Computed values

r2SCAN+rVV10 gives CrAmO6 (space group C2) a mean Bader charge (Cr) of 2.19 e, a mean Bader charge (Am) of 2.61 e and a mean Bader charge (O) of -0.80 e.
r2SCAN+rVV10 gives Bi4SnS7 (space group Cm) a distance to the next valence band of 0.90 eV.
r2SCAN+rVV10 predicts that a NaTl-type LiGa(111)/cubic K2O(111) junction, fit 3 has a shortest distance across of 1.72 Å and an interface dipole of 2.39 eV.
r2SCAN gives Cs2KAsO4 (space group P2_1/m) an electrons per atom (filled shells, As 4p) of 1.2, a band centre from the valence band top (filled shells, As 4p) of -3.54 eV, an electrons per atom (filled shells, O 2p) of 5.1 and a band centre from the valence band top (filled shells, O 2p) of -1.31 eV.
r2SCAN+rVV10 gives BaSn2S3 (space group P21/m) a bulk over shear modulus of 1.61, a longitudinal sound speed of 3.64 km/s, a transverse sound speed of 2.12 km/s, a mean sound speed of 2.35 km/s, a Debye temperature of 234 K and a minimum lattice thermal conductivity of 0.49 W/(m K).
PBEsol gives a Zr-on-Sc substitution (ZrSc) (12-fold site) in Sc5Pd2Au (space group I4/mcm) (substitution level 1/20) a density of states within about 0.4 eV of the Fermi level of 1.160 states/eV per atom.
r2SCAN+U gives La2MnO5 (space group P2_1/c) a nearest neighbours (Mn–O) of 1.84 Å and a nearest neighbours (La–O) of 2.35 Å.
r2SCAN gives Mg3ZnGa12 (space group P4/mmm) a plasma frequency of 8.50 eV, a rms Fermi velocity of 12.6 ×10⁵ m/s, a resistivity times mean free path of 9.19 ×10⁻¹⁶ Ω m², a lowest plasma frequency of 7.55 eV, a highest plasma frequency of 8.94 eV and a resistivity times mean free path along best axis of 8.41 ×10⁻¹⁶ Ω m².
QSGW with the vertex predicts that scandium carbodiimide (space group R-3c) has a band gap by QSGW with the vertex of 6.26 eV and a least direct gap by QSGW with the vertex of 6.32 eV.
HSEsol predicts that CaMg3O4 (space group Pmmm) has a calculated widest gap near the Fermi level of 5.672 eV and a calculated gap between filled and empty levels of 5.672 eV.
r2SCAN gives Nb3NiAl2N (space group Fd-3m) a unscreened plasma energy of free electrons of 1.65 eV, a lowest plasmon of 19.57 eV, a sunlight absorbed by an opaque piece of 43 %, a daylight through a 10 nm film of 24 % and a mean interband ε2 from 800 to 2500 nm of 42.
r2SCAN predicts that Ca2Rh3Pd (space group R-3m) has a formation energy of -0.50 eV per atom.
HSE06 + SOC predicts that CB electrons in antifluorite dirubidium telluride (space group Fm-3m) has a Seebeck coefficient at 600 K (doping 1e+18 per cm³) of -434 μV/K, a Seebeck coefficient at 600 K (doping 1e+19 per cm³) of -241 μV/K and a Seebeck coefficient at 600 K (doping 1e+20 per cm³) of -85 μV/K.
r2SCAN gives the (100) NbSiSb surface (space group P4/nmm) (half a layer of NbSiSb termination above NbSiSb) an outer atoms move out from slab middle (Nb) of -0.20 Å, an outer atoms move out from slab middle (Si) of -0.22 Å and an outer atoms move out from slab middle (Sb) of 0.08 Å.
r2SCAN gives YMgRhIn3 (space group Pmma) a nearest neighbours (Mg–Rh) of 2.58 Å, a nearest neighbours (Rh–In) of 2.78 Å and a nearest neighbours (Y–Rh) of 2.88 Å.
r2SCAN with HSE06 band edges gives wurtz-stannite Cu2MgSiS4 a p type limit above valence band of 0.21 eV and a n type limit below conduction band of 1.93 eV.
r2SCAN predicts that KYC8O8 (space group P4/mcc) has a field gradient Vzz (K) of 2.43 ×10²¹ V/m², a field gradient's asymmetry (K) of 0.00, a quadrupole coupling size (K) of 3.55 MHz, a highest NQR line (K) of 1.77 MHz, a field gradient Vzz (Y) of 3.98 ×10²¹ V/m² and a field gradient's asymmetry (Y) of 0.00.
r2SCAN predicts that ScCoRh2Ga4 (space group R-3m) has an elastic constant (C11) of 247 GPa, an elastic constant (C12) of 116 GPa, an elastic constant (C13) of 86.4 GPa, an elastic constant (C33) of 128 GPa, an elastic constant (C44) of 58.5 GPa and an elastic constant (C14) of -37.4 GPa.
HSE06 predicts that Y2Ni2AlGa3 (space group Cm) has a bulk modulus of 98 GPa.
r2SCAN with HSE06 band edges predicts that a Co-on-Si substitution (CoSi) in Ba5Si2N6 (space group P2_12_12_1) (crystallographic site 4a located at 0.19, 0.63, 0.81) (remark: further charges may be stable) has a unpaired electrons (charge +2) of 1, a unpaired electrons (charge -1) of 4 and a unpaired electrons (charge -2) of 3.
PBEsol gives HfTiBr6 (space group Fm-3m) (remark: not the ground state) a magnetic moment of 0.25 μB per atom.
AM05 gives Sr3InO (space group Pm-3m) a lowest optical phonon at the zone centre (negative if imaginary) of 83.76 cm⁻¹.
r2SCAN gives a Pb-on-Si substitution (PbSi) (next to 6 Hf and 2 Si) in hafnium disilicide (space group C2/c) (substitution level 1/20) a substitution energy of 2.45 eV.
PBEsol+DMFT predicts that a neutral Al vacancy (8-fold site) in CaFe2Al3 (space group Cmcm) (24-atom cell) has a largest lasting moment of a d shell in the paramagnet of 1.377 μB and a largest instantaneous moment of a d shell of 2.078 μB.